formula & space group & functional & distance to the convex hull [meV atom⁻¹] & E_coh [eV atom⁻¹] & D(EF) [per eV per atom] & band value of the electronic specific heat coefficient [mJ/(mol K²)] & crystallographic density Dx [g/cm^3] \\
\hline
Mn₃Al & I4/mmm, No. 139 & DFT (r2SCAN) & 0.0 & 3.51 & 0.54 & 5.12 & 5.94 \\